According to r2SCAN+U, NaCuO2 (sodium cuprate(III)) in C2/m, #12 (temperature: 300) has a c-axis lattice thermal conductivity at room temperature from the Boltzmann transport equation with r2SCAN+U of 7.48 W/(m·K).